First-principles data

crystal  space group  functional  result
B1 strontia  -  r²SCAN0  volume of the unit cell 135.5 Å³; number of formula units Z 4
Er3GaS6  Cmc2_1, no. 36  r²SCAN  volume of the unit cell 888.8 Å³; number of formula units Z 4; volume per atom 22.22 Å³
CaMg2NSb  P4/mmm, no. 123  SCAN+rVV10  volume of the unit cell 91.88 Å³; number of atoms in the cell 5
NaV3O6  P21/c  r²SCAN  volume of the unit cell (80 atoms) 823.2 Å³